DFT results

HSE predicts that the (011) surface plane of BaLaAgSe<sub>3</sub> (Cmcm, #63) (Ag termination above Se, from the bulk band edges) has an E<sub>vac</sub> − E<sub>VBM</sub> of 5.9 eV.
r2SCAN+U predicts that the (001) surface plane of LiMn<sub>2</sub>O<sub>4</sub> (lithium manganese oxide) (C2/m, #12) (half a layer of Mn termination above Li, from the bulk band edges) has an E<sub>vac</sub> − E<sub>VBM</sub> of 3.8 eV.
HSE gives the (210) surface plane of rock-salt calcium sulfide (Fm-3m, #225) (CaS termination above CaS, from the bulk band edges) an E<sub>vac</sub> − E<sub>VBM</sub> of 5.5 eV.
HSE gives the (010) surface plane of NdNiB<sub>5</sub>O<sub>10</sub> (P2<sub>1</sub>/c, #14) (half a layer of O termination above 2 B (out of NiB<sub>2</sub>O<sub>2</sub>), O, BO (out of BO<sub>2</sub>), O (out of BO<sub>2</sub>), NiO<sub>2</sub> (out of NiB<sub>2</sub>O<sub>2</sub>), O, half a layer of O, NdB<sub>2</sub>, O, O, O, O, NdB<sub>2</sub>, 2 O, O, NiB<sub>2</sub>O<sub>2</sub>, O, BO<sub>2</sub> and BO<sub>2</sub>, from the bulk band edges) (remark: 4f levels left out) an E<sub>vac</sub> − E<sub>VBM</sub> of 8.1 eV.